Computed values

| Crystal | Space group | Method | Result |
|---|---|---|---|
| LiRhAl2 | #225 | optB88-vdW | cell volume V (Z = 4) 219.5 Å³ |
| Cu2CdGeS2Se2 | #42 | GGA-PBEsol | unit cell volume 669.4 Å³; number of formula units Z 4; volume per atom 20.92 Å³ |
| HfNbTi2O8 | P2 | MACE-MPA-0 (machine-learned potential) | volume of the conventional unit cell (12 atoms) 154.7 Å³ |
| φ-AgIn2 | - | r²SCAN | conventional cell volume (Z = 4) 269.3 Å³ |
| HfTa2B2C2 | P-6m2 | r²SCAN | unit cell volume 296.2 Å³; number of atoms in the cell 28 |
| In5GaAs3PSb2 | #1 | GGA-PBEsol | cell volume (Z = 1) 344.4 Å³ |
| Li4Sr4As3P | #6 | GGA-PBEsol | cell volume 266.3 Å³; number of atoms in the cell 12 |
| Sc2InN3 | P-3m1 | PW91 | conventional cell volume 72.39 Å³; number of atoms in the cell 6 |